Calculated properties

Bi1 Cu1 Te2 (Pnma, orthorhombic) by r2SCAN+rVV10 → cutoff MFP giving half of the total lattice thermal conductivity at 300 K by the BTE with the r2SCAN meta-GGA 44.0 nm, proportion of heat-carrying phonon scattering due to four-phonon interactions in an r2SCAN BTE calculation at 300 K 15.2 %
As38 B38 Ge1 Si1 (P3, trigonal) by DFT (r2SCAN) → cutoff MFP giving half of the total lattice thermal conductivity at 300 K by the BTE with the r2SCAN meta-GGA 425.9 nm, proportion of heat-carrying phonon scattering due to four-phonon interactions in an r2SCAN BTE calculation at 300 K 13.3 %